Formula & Space group & Method & Result \\
\hline
Hf1 O8 Zr3 & P-4m2, tetragonal & DFT-PBE & cell volume V (12 atoms) 137.6 Å³; volume per atom 11.47 Å³ \\
L10 NiPt & P4/mmm, tetragonal & EAM (force field) & unit cell volume 25.21 Å³; number of formula units Z 1 \\
Al6 As2 N3 P1 & P3m1, trigonal & PET-OMAD-S (machine-learned potential) & unit cell volume (Z = 2) 373.0 Å³ \\
Au2 Ge1 Se1 Te2 & Imm2, orthorhombic & r²SCAN+rVV10 & unit-cell volume 337.0 Å³; number of formula units Z 2; volume per atom 28.08 Å³ \\
C4 Ge1 Si5 & Imm2, orthorhombic & DFT-PBEsol & volume of the conventional unit cell (20 atoms) 236.4 Å³ \\
NbN & P-62m & DFT-r2SCAN & volume of the conventional unit cell 68.76 Å³; number of formula units Z 3 \\
Ge1 Ni6 Si1 & P4/mmm, tetragonal & PET-OMat-S (machine-learned potential) & unit cell volume 88.24 Å³; number of formula units Z 1; volume per atom 11.03 Å³ \\
Ge3 Si7 Sn4 & R3m, rhombohedral & DFT-PBEsol & cell volume V (hexagonal axes, 42 atoms) 1020 Å³; volume per atom 24.29 Å³ \\
Al1 As2 In4 P3 & I-4m2, tetragonal & DFT-HSE06 & conventional cell volume 511.5 Å³; number of atoms in the cell 20; volume per atom 25.57 Å³ \\
MoNi2 & C2/c & MACE-MPA-0 (machine-learned potential) & volume of the unit cell 150.1 Å³; number of formula units Z 4 \\
C7 Ge1 Si7 Sn1 & P3m1, trigonal & GFN1-xTB (tight binding) & cell volume 201.8 Å³; number of atoms in the cell 16 \\
Ca25Mg7O32 & Fmmm & r²SCAN0 & unit cell volume (Z = 4) 3251 Å³ \\